Simulation summary

formula & space group & case & method & remark & result \\
\hline
ScGaS3 & Pnma & evaluated at temperature T = 300 K & r²SCAN & - & frequency below which phonons contribute 50% of κ_L in 100 nm grains 66 cm⁻¹; frequency below which phonons contribute 90% of κ_L in 100 nm grains 148 cm⁻¹ \\
Lu3Al5O12 & Ia-3d & chlorine atom occupying an oxygen lattice site, defect formation energy minimized over growth conditions & r2SCAN with HSE06 band edges & - & E_form (E_F at midgap) 1.81 eV \\
Y4SbTe3 & Pm-3m & - & r2SCAN+rVV10 & - & Y–Sb nearest-neighbor distance 3.07 Å; Y–Te nearest-neighbor distance 3.07 Å \\
Li4Bi2O5 & P-1 & - & DD-r2SCANH with spin-orbit coupling & - & minimum direct energy gap less the fundamental gap with the dielectric-dependent hybrid DD-r²SCANH 0.04 eV \\
NaAuThSe3 & Cmcm & - & r2SCAN+rVV10 & - & principal EFG component V_zz at the Na site -0.24 ×10²¹ V/m²; asymmetry parameter of the electric field gradient at Na 0.42; absolute value of eQV_zz/h at the sodium nucleus 0.610 MHz; highest Na NQR frequency 0.314 MHz; principal EFG component V_zz at the Th site 11.3 ×10²¹ V/m²; asymmetry parameter of the electric field gradient at Th 0.64 \\
MgInGaS4 & I-4 & - & r²SCAN & - & principal EFG component V_zz at the Mg site 0.62 ×10²¹ V/m²; asymmetry parameter of the electric field gradient at Mg 0.00; absolute value of eQV_zz/h at the magnesium nucleus 2.98 MHz; highest Mg NQR frequency 0.895 MHz; principal EFG component V_zz at the In site -1.60 ×10²¹ V/m²; asymmetry parameter of the electric field gradient at In 0.00 \\
MgZnPI & P-3m1 & temperature: 300 & Boltzmann equation in PET-MAD, on a structure that the potential relaxed and DFT didn't & - & average lattice thermal conductivity at 300 K from the Boltzmann transport equation with a machine-learned potential 2.40 W/(m K); lattice thermal conductivity (LTC) along the highest-LTC direction, MLFF-based BTE, 300 K 3.29 W/(m K); lowest directional lattice thermal conductivity at 300 K from the Boltzmann transport equation with a machine-learning interatomic potential 0.62 W/(m K); κ_L anisotropy (max/min) at 300 K from the phonon BTE with an ML potential 5.28; Tr(κ_L)/3 of the isotope-pure crystal at 300 K from the phonon Boltzmann equation with an ML interatomic potential 2.42 W/(m K); phonon ⟨Γ/ω⟩ at 300 K (MLIP, BTE) 4.01 % \\
PdCu3Al4 & P4/mmm & - & r²SCAN & - & hyperbolic spectral bandwidth Δ(ħω) 0.00 eV; average interband contribution to Im(ε) in the 800–2500 nm range 44 \\
C10Cl8 & P21/c & bromine atom occupying a chlorine lattice site, Wyckoff position 4e at (0.47, 0.5, 0.16), chemical potentials fixed by the host's decomposition products & r2SCAN+rVV10 with HSE06 band edges & - & formation energy in the 0 charge state with the Fermi level at the valence band maximum 1.39 eV \\
SbAsO4 & P21/m & self-localized electron & r2SCAN+rVV10 & - & energy level below the conduction band minimum 3.29 eV; strain energy of the distorted lattice 2.11 eV \\
La3Ir4Si4 & Immm & - & r²SCAN & - & partial DOS of La 5d states at E_F per eV and La atom 0.57; partial DOS of La 4f states at E_F per eV and La atom 0.087; partial DOS of Ir 5d states at E_F per eV and Ir atom 0.36; partial DOS of Si 3p states at E_F per eV and Si atom 0.39 \\
Ti4Cu3 & P6/mmm & - & r2SCAN+SOC & - & heat of formation -0.07 eV per atom \\
Gd4Te3Se4 & C2/m & - & r2SCAN+rVV10 shifted to the HSE06 gap & - & RI (long-wavelength limit) 2.79; clamped-ion dielectric permittivity ε(∞) 7.76; 589 nm refractive index 3.21; static electronic birefringence 0.167; optical birefringence at 589 nm 0.367; threshold energy for direct absorption of 1 per micrometer 2.26 eV \\
Y3InO & P63/mmc & - & r²SCAN & - & interband imaginary permittivity ε″ at 3 eV 7.5; interband imaginary permittivity ε″ at 5 eV 5.9 \\
InGaN2 & I-42d & - & r²SCAN & - & clamped-ion dielectric permittivity ε(∞) 6.98; lattice contribution to the permittivity ε_latt 5.08; refr. index 2.64; birefringence 0.014; reflectivity below the band gap 0.203; electronic polarisability 8.47 Å³ per formula unit \\
In2Te & C2/m & under biaxial strain of -3% in the (001) plane & r²SCAN & - & wavenumber of the lowest-lying optical phonon at the Brillouin zone centre (negative if imaginary) 25.79 cm⁻¹ \\
Dy3AlC & Pm-3m & electrons & HSE & - & S (300 K, doping 1e+18 cm⁻³) -29 μV/K; S (300 K, doping 1e+19 cm⁻³) -31 μV/K; S (300 K, doping 1e+20 cm⁻³) -42 μV/K; S (300 K, doping 1e+21 cm⁻³) -29 μV/K \\
SrMg3In & P21/m & - & r²SCAN & - & absorption cross section per particle volume (C_abs/V) for a small sphere immersed in water, 400 to 700 nm 15 μm²/μm³; absorption cross section per particle volume (C_abs/V) for a small sphere immersed in water, 700 to 1350 nm 5.7 μm²/μm³ \\
Cs2BiBr5 & Pnma & - & r2SCAN+rVV10 & - & DOS effective mass m_d* of the conduction band 5.3 m₀; CB effective density of states at 300 K 3e+20 per cm³; ΔE to next CB 0.00 eV; effective mass of a hole (m*_h) 5.7 m₀; hole DOS effective mass 9.9 m₀; effective density of states for holes at T = 300 K 7.8e+20 per cm³ \\
Hf2MnCo2 & Immm & - & r²SCAN & - & nearest-neighbour spacing d(Co–Co) 2.36 Å; Mn–Co nearest-neighbor distance 2.43 Å; Hf–Co nearest-neighbor distance 2.63 Å \\
Mo4O3(PO4)2 & P-1 & - & r2SCAN+U & - & volumetric mass density 5.11 g cm⁻³; energy relative to competing phases 65 meV per atom \\
KSnPS4 & P21/c & In on Sn's site & r2SCAN with HSE06 band edges & - & full width at half maximum of the emission band at 300 K for electron capture at charge 0 0.52 eV \\
La2Co2Sn & R-3m & - & HSE & - & heat of formation 0.03 eV per atom \\
Y2PtCu3Al4 & P-4m2 & - & r²SCAN & - & principal EFG component V_zz at the Y site 2.16 ×10²¹ V/m²; asymmetry parameter of the electric field gradient at Y 0.26 \\
PrSc3(BO3)4 & C2/c & (001) surface, ending in 2 O over Sc, from the bulk band edges & r²SCAN & 4f levels left out & E_vac − E_VBM 7.18 eV \\
Ni14RhGe & Amm2 & - & r²SCAN & - & heat of formation -0.03 eV per atom \\
Ba2HfO4 & I4/mmm & partner: Al(001), face: (0 0 1) & r2SCAN+rVV10 & - & W_ad on Al(001) (r²SCAN+rVV10) 0.93 J m⁻² \\
InCrF3 & P-1 & - & r2SCAN+U+rVV10 shifted to the HSE06 gap & - & direct absorption coefficient at 589 nm 0.00 per μm; ideal PCE at 0.5 μm absorber thickness (direct transitions only) 15.8 % \\
cubic MnZrF6 & - & under biaxial strain of -1% in the (001) plane & PET-OMat-S (machine-learned potential) & - & wavenumber of the lowest-lying optical phonon at the Brillouin zone centre (negative if imaginary) -48.57 cm⁻¹ \\
CaLaPd2Pt6B2 & P6/mmm & - & r²SCAN & - & per-atom electron population of the occupied La(5d) states 1.9; occupied La 5d band center relative to the Fermi level -2.83 eV; per-atom electron population of the occupied La(4f) states 0.2; occupied La 4f band center relative to the Fermi level -2.00 eV; per-atom electron population of the occupied Pd(4d) states 9.3; occupied Pd 4d band center relative to the Fermi level -2.53 eV \\
NaBr(100) [Fm-3m]/ZnGa2O4(100) [Fd-3m] & - & - & r2SCAN+rVV10 & - & shortest interfacial contact distance 2.18 Å \\
SbSeI & Pnma & hole carriers & HSE06+SOC & - & maximum S²σ/τ at 300 K 22 ×10¹⁰ W/(m K² s); maximum S²σ/τ at 600 K 35 ×10¹⁰ W/(m K² s); maximum S²σ/τ at 900 K 45 ×10¹⁰ W/(m K² s) \\